Computed values

Fe4Co3Ge [R-3m]; DFT-r2SCAN; maximum atomic magnetic moment μ_max: 2.96 Bohr magnetons; magnetization: 2.02 T; absolute spin polarisation at the Fermi level: 64 %; lowest energy among non-FM spin configurations, referenced to FM: 110 meV per magnetic atom
La6 S22 Sn6 V5 [P-1]; r2SCAN+D4; maximum atomic magnetic moment μ_max: 1.78 Bohr magnetons; magnetization: 0.00 T; absolute spin polarisation at the Fermi level: 0.00 %
In2 O7 V2 [C2/m]; DFT-r2SCAN (remark: the magnetic order is undecided); maximum atomic magnetic moment μ_max: 0.77 Bohr magnetons; magnetization: 0.16 T; lowest energy among non-FM spin configurations, referenced to FM: -1 meV per magnetic atom
Ba5 Ni1 O2 [P-1]; DFT-r2SCAN (remark: the magnetic order is undecided); maximum atomic magnetic moment μ_max: 0.57 Bohr magnetons; magnetization: 0.00 T; absolute spin polarisation at the Fermi level: 0.00 %; lowest energy among non-FM spin configurations, referenced to FM: -7 meV per magnetic atom